First-principles data

| formula | space group | case | theory | remark | result |
|---|---|---|---|---|---|
| LaHBr₂ | #194 | conduction electrons | r2SCAN+SOC | The electrons are so heavy that they may hop rather than move in bands, which the calculation assumes | Seebeck coefficient (1e+18 cm⁻³ doping, 300 K) -770 μV K⁻¹; Seebeck coefficient (1e+19 cm⁻³ doping, 300 K) -572 μV K⁻¹; Seebeck coefficient (1e+20 cm⁻³ doping, 300 K) -374 μV K⁻¹; Seebeck coefficient (1e+21 cm⁻³ doping, 300 K) -184 μV K⁻¹ |
| lithium niobium oxide (Li₃NbO₄) | #31 | p-type conduction | r2SCAN+SOC | The holes are so heavy that they may hop rather than move in bands, which the calculation assumes | Seebeck coefficient (1e+18 cm⁻³ doping, 300 K) 793 μV K⁻¹; Seebeck coefficient (1e+19 cm⁻³ doping, 300 K) 595 μV K⁻¹; Seebeck coefficient (1e+20 cm⁻³ doping, 300 K) 398 μV K⁻¹; Seebeck coefficient (1e+21 cm⁻³ doping, 300 K) 212 μV K⁻¹ |
| Y₂Si(PO₄)₂(P₂O₇) | #18 | conduction electrons | r2SCAN+SOC | - | Seebeck coefficient (1e+18 cm⁻³ doping, 300 K) -416 μV K⁻¹; Seebeck coefficient (1e+19 cm⁻³ doping, 300 K) -225 μV K⁻¹; Seebeck coefficient (1e+20 cm⁻³ doping, 300 K) -76 μV K⁻¹ |
| ordered Mg₀.₂₅Zn₀.₇₅S | #215 | conduction electrons | r2SCAN+SOC | - | Seebeck coefficient (1e+18 cm⁻³ doping, 300 K) -298 μV K⁻¹; Seebeck coefficient (1e+19 cm⁻³ doping, 300 K) -124 μV K⁻¹; Seebeck coefficient (1e+20 cm⁻³ doping, 300 K) -33 μV K⁻¹ |
| Ga₂TeS₄ | #87 | p-type conduction | r2SCAN+SOC | - | Seebeck coefficient (1e+18 cm⁻³ doping, 300 K) 554 μV K⁻¹; Seebeck coefficient (1e+19 cm⁻³ doping, 300 K) 357 μV K⁻¹; Seebeck coefficient (1e+20 cm⁻³ doping, 300 K) 173 μV K⁻¹; Seebeck coefficient (1e+21 cm⁻³ doping, 300 K) 69 μV K⁻¹ |
| potassium praseodymium oxide (KPrO₂) | #166 | conduction electrons | HSE06 | - | Seebeck coefficient (1e+18 cm⁻³ doping, 300 K) -548 μV K⁻¹; Seebeck coefficient (1e+19 cm⁻³ doping, 300 K) -351 μV K⁻¹; Seebeck coefficient (1e+20 cm⁻³ doping, 300 K) -166 μV K⁻¹; Seebeck coefficient (1e+21 cm⁻³ doping, 300 K) -46 μV K⁻¹ |
| RbAsF₆ | #148 | p-type conduction | HSE06+SOC | The holes are so heavy that they may hop rather than move in bands, which the calculation assumes | Seebeck coefficient (1e+18 cm⁻³ doping, 300 K) 855 μV K⁻¹; Seebeck coefficient (1e+19 cm⁻³ doping, 300 K) 657 μV K⁻¹; Seebeck coefficient (1e+20 cm⁻³ doping, 300 K) 458 μV K⁻¹; Seebeck coefficient (1e+21 cm⁻³ doping, 300 K) 261 μV K⁻¹ |
| sodium uranium oxide (Na₂UO₄) | #55 | conduction electrons | HSE06+SOC | The electrons are so heavy that they may hop rather than move in bands, which the calculation assumes | Seebeck coefficient (1e+18 cm⁻³ doping, 300 K) -829 μV K⁻¹; Seebeck coefficient (1e+19 cm⁻³ doping, 300 K) -630 μV K⁻¹; Seebeck coefficient (1e+20 cm⁻³ doping, 300 K) -432 μV K⁻¹; Seebeck coefficient (1e+21 cm⁻³ doping, 300 K) -232 μV K⁻¹ |
| Sc₄O₄Se₃ | #38 | p-type conduction | r2SCAN+SOC | The undoped crystal's own electrons and holes change the coefficient by 10 μV/K or more up to 10¹⁸ per cm³ at 900 K, and the second set's often at heavier doping and lower temperature too. Those values hang on the gap, and on giving electrons and holes the same relaxation time. r2SCAN usually makes a gap too narrow. HSE06 gives these bands a gap of 1.39 eV | Seebeck coefficient (1e+18 cm⁻³ doping, 300 K) 498 μV K⁻¹; Seebeck coefficient (1e+19 cm⁻³ doping, 300 K) 311 μV K⁻¹; Seebeck coefficient (1e+20 cm⁻³ doping, 300 K) 178 μV K⁻¹; Seebeck coefficient (1e+21 cm⁻³ doping, 300 K) 40 μV K⁻¹ |
| CdZnS2 | Pmc21 | holes | HSE06+SOC | - | Seebeck coefficient (1e+18 cm⁻³ doping, 300 K) 497 μV K⁻¹; Seebeck coefficient (1e+19 cm⁻³ doping, 300 K) 305 μV K⁻¹; Seebeck coefficient (1e+20 cm⁻³ doping, 300 K) 149 μV K⁻¹; Seebeck coefficient (1e+21 cm⁻³ doping, 300 K) 65 μV K⁻¹ |
| cubic CsSnCl₃ | - | p-type conduction | HSE06+SOC | - | Seebeck coefficient (1e+18 cm⁻³ doping, 300 K) 197 μV K⁻¹; Seebeck coefficient (1e+19 cm⁻³ doping, 300 K) 65 μV K⁻¹ |
| Pt(SO₄)₂ | #12 | conduction electrons | r2SCAN+SOC | - | Seebeck coefficient (1e+18 cm⁻³ doping, 300 K) -645 μV K⁻¹; Seebeck coefficient (1e+19 cm⁻³ doping, 300 K) -447 μV K⁻¹; Seebeck coefficient (1e+20 cm⁻³ doping, 300 K) -255 μV K⁻¹; Seebeck coefficient (1e+21 cm⁻³ doping, 300 K) -100 μV K⁻¹ |
| USb₂O₆ | #12 | p-type conduction | HSE06+SOC | - | Seebeck coefficient (1e+18 cm⁻³ doping, 300 K) 483 μV K⁻¹; Seebeck coefficient (1e+19 cm⁻³ doping, 300 K) 288 μV K⁻¹; Seebeck coefficient (1e+20 cm⁻³ doping, 300 K) 117 μV K⁻¹; Seebeck coefficient (1e+21 cm⁻³ doping, 300 K) 30 μV K⁻¹ |
| Ba₈Bi₄OF₂ | #139 | conduction electrons | r2SCAN+SOC | The undoped crystal's own electrons and holes change the coefficient by 10 μV/K or more up to 10¹⁹ per cm³ at 300 K, up to 10²⁰ at 600 K and up to 10²⁰ at 900 K, and the second set's often at heavier doping and lower temperature too. Those values, of which some even have their sign reversed, hang on the gap, and on giving electrons and holes the same relaxation time. r2SCAN usually makes a gap too narrow. HSE06 gives these bands a gap of 0.38 eV | Seebeck coefficient (1e+18 cm⁻³ doping, 300 K) 54 μV K⁻¹; Seebeck coefficient (1e+19 cm⁻³ doping, 300 K) -74 μV K⁻¹; Seebeck coefficient (1e+20 cm⁻³ doping, 300 K) -60 μV K⁻¹ |
| I-Cu₂WSe₄ | - | conduction electrons | HSE06+SOC | - | Seebeck coefficient (1e+18 cm⁻³ doping, 300 K) -637 μV K⁻¹; Seebeck coefficient (1e+19 cm⁻³ doping, 300 K) -440 μV K⁻¹; Seebeck coefficient (1e+20 cm⁻³ doping, 300 K) -254 μV K⁻¹; Seebeck coefficient (1e+21 cm⁻³ doping, 300 K) -120 μV K⁻¹ |
| RhBr3 | C2/m | holes | r2SCAN+SOC | The undoped crystal's own electrons and holes change the coefficient by 10 μV/K or more up to 10¹⁸ per cm³ at 900 K, and the second set's often at heavier doping and lower temperature too. Those values hang on the gap, and on giving electrons and holes the same relaxation time. r2SCAN usually makes a gap too narrow. HSE06 gives these bands a gap of 2.49 eV | Seebeck coefficient (1e+18 cm⁻³ doping, 300 K) 663 μV K⁻¹; Seebeck coefficient (1e+19 cm⁻³ doping, 300 K) 466 μV K⁻¹; Seebeck coefficient (1e+20 cm⁻³ doping, 300 K) 279 μV K⁻¹; Seebeck coefficient (1e+21 cm⁻³ doping, 300 K) 124 μV K⁻¹ |